Simulation summary

PBE predicts that BiSbSn2O7 in No. 74 has a cell volume (44 atoms) of 612.4 Å³.